Calculated properties

Compound; Symmetry; Theory; Result
Ir2ZnB2; No. 139; r2SCAN meta-GGA; conventional cell volume (Z = 2) 111.0 Å³
CaY5S6; No. 12; r2SCAN meta-GGA; "conventional cell volume 511.0 Å³; number of atoms in the cell 24"
triclinic NbS3; -; r2SCAN+rVV10; conventional cell volume (16 atoms) 307.4 Å³
K2TiF5; Immm; DFT (PBEsol); "conventional cell volume 268.8 Å³; number of formula units Z 2"